First-principles data

WO3 (space group P2_1/c, monoclinic), partner: Pd(001), face: (1 0 0) by r²SCAN+rVV10 -> r2SCAN+rVV10 work of adhesion W_ad with Pd(001) 0.93 J/m^2, r2SCAN+rVV10 wetting ratio with Pd(001) 0.22, interfacial energy γ with the palladium (001) surface calculated using r2SCAN+rVV10 2.42 J/m^2